First-principles data

r²SCAN+rVV10 gives TaSe3(10-1) grown on LaAsTe(100) (remark: this method failed a lab check: work of separation) a work of separation of 0.678 J/m².
r²SCAN+rVV10 predicts that Au(111) grown on PbSe(111) (remark: this method failed a lab check: work of separation) has a work of separation of 0.639 J/m².
r²SCAN+rVV10 gives Ca3SiO(110) grown on Pb3O4(110) a work of separation of 1.77 J/m², a shortest distance across of 1.68 Å and an interface dipole of -1.18 eV.
r²SCAN+rVV10 gives Sr2Ru3O10(100) grown on Mg(0001) a work of separation of 4.39 J/m², a shortest distance across of 1.88 Å and a contact potential of 0.230 eV.
r²SCAN+rVV10 predicts that WSi2(110) grown on MnAs(10-10) has a work of separation of 1.85 J/m², a shortest distance across of 2.47 Å and a contact potential of -0.62 eV.
r²SCAN+rVV10 gives FeAl6(001) grown on rhombohedral MoS2(0001) (remark: this method failed a lab check: work of separation) a work of separation of 0.559 J/m².
r²SCAN+rVV10 predicts that Cr(110) on top of CaMoO4(001) (remark: this method failed a lab check: a work of adhesion's change between two substrates) has a work of separation of 1.82 J/m², a work of adhesion (at most twice the metal's surface energy) of 1.82 J/m² and a contact angle of 115 degrees.
r²SCAN+rVV10 gives Ba2SnO4(001) grown on SrS(100) a work of separation of 1.18 J/m², a shortest distance across of 2.60 Å and an interface dipole of -1.44 eV.
r²SCAN+rVV10 gives Im-3m Na(111) on Pmmn Cu3Al(100) a work of separation of 1.24 J/m², a shortest distance across of 2.64 Å and a contact potential of -2.28 eV.
r²SCAN+rVV10 predicts that Au(111) grown on Nd2O2Se(0001) (remark: this method failed a lab check: work of separation) has a work of separation of 0.891 J/m².
r²SCAN+rVV10 gives Rb2S3(010) grown on ZnGa2S4(100) a work of separation of 0.397 J/m², a shortest distance across of 2.38 Å and an interface dipole of -1.66 eV.
r²SCAN+rVV10 predicts that Pb(111) on Ti2N(110) (anti-rutile structure) has a work of separation of 2.28 J/m², a work of adhesion (at most twice the metal's surface energy) of 0.93 J/m², a contact angle of 0 degrees and a spacing of 1.84 Å.
r²SCAN+rVV10 predicts that Ag(100) grown on Pd13Te3(100) has a work of separation of 2.34 J/m², a shortest distance across of 2.63 Å and a contact potential of -0.430 eV.
r²SCAN+rVV10 predicts that Ru5Si3(110) grown on V3B2(201) has a work of separation of 5.66 J/m², a shortest distance across of 2.07 Å and a contact potential of 0.0829 eV.
r²SCAN+rVV10 gives Li(110) grown on BaNbO3(110) a work of separation of 1.37 J/m², a shortest distance across of 1.81 Å and a contact potential of 0.177 eV.
r²SCAN+rVV10 gives I-42d AgInSe2(110) on P21/m TiS3(001) a work of separation of 0.23 J/m², a shortest distance across of 3.38 Å and an interface dipole of 0.03 eV.
r²SCAN+rVV10 predicts that P-4m2 AlInAs2(100) [zincblende (110)] on I-42d CuInSe2(110) has a work of separation of 1.45 J/m², a shortest distance across of 2.35 Å and an interface dipole of 0.02 eV.
r²SCAN+rVV10 predicts that Pt2Te3(0001) grown on Li2ZrF6(10-10) (remark: this method failed a lab check: work of separation) has a work of separation of 0.248 J/m².
r²SCAN+rVV10 gives CuBr(110) grown on ZnSnP2(110) a work of separation of 1.09 J/m², a shortest distance across of 2.17 Å and an interface dipole of 0.06 eV.
r²SCAN+rVV10 gives Si(110) grown on Y2O3(110) a work of separation of 1.99 J/m², a shortest distance across of 1.68 Å and an interface dipole of 2.87 eV.
r²SCAN+rVV10 predicts that BaNiO3(11-20) grown on CdTe(110) has a work of separation of 0.48 J/m², a shortest distance across of 1.99 Å and an interface dipole of 0.32 eV.
r²SCAN+rVV10 gives Al(110) grown on MgSiN2(010), lattice match 4 (remark: this method failed a lab check: work of separation) a work of separation of 1.73 J/m².
r²SCAN+rVV10 gives Nb5B6(010) grown on Nb3B4(001) a work of separation of 7.26 J/m², a shortest distance across of 2.58 Å and a contact potential of 0.00569 eV.
r²SCAN+rVV10 gives InI(111) grown on Cu2GeSe3(010) a work of separation of 0.476 J/m², a shortest distance across of 2.74 Å and an interface dipole of -0.291 eV.